1. BaAg (space group Cmcm): DFT (r2SCAN) density of states at the Fermi level 0.75 per eV per atom
2. Mg3In2Sn (space group P4/mmm): DFT (r2SCAN) density of states at the Fermi level 0.36 per eV per atom
3. Ti2RuGa3 (space group P6_3/mmc): DFT (r2SCAN) density of states at the Fermi level 0.49 per eV per atom
4. Sc2ZrZnC (space group P4/mmm): DFT (r2SCAN) density of states at the Fermi level 0.42 per eV per atom
5. YV2Fe10 (space group Immm): DFT (r2SCAN) density of states at the Fermi level 0.53 per eV per atom
6. SrCu2In2 (space group C2/m): DFT (r2SCAN) density of states at the Fermi level 0.54 per eV per atom
7. TaNbP (space group Pnma): DFT (r2SCAN) density of states at the Fermi level 0.50 per eV per atom
8. Sr2Au4ZnSn3 (space group P-4m2): DFT (r2SCAN) density of states at the Fermi level 0.40 per eV per atom
9. Sr2CaPd4Bi3 (space group P-4m2): r²SCAN+rVV10 density of states at the Fermi level 0.45 per eV per atom
10. Sc2Ga2Sn (space group P4/mbm): DFT (r2SCAN) density of states at the Fermi level 0.35 per eV per atom
11. Y2In3Ge3 (space group Pmmm): DFT (r2SCAN) density of states at the Fermi level 0.44 per eV per atom
12. Y2IrGa3 (space group P6_3/mmc): DFT (r2SCAN) density of states at the Fermi level 0.24 per eV per atom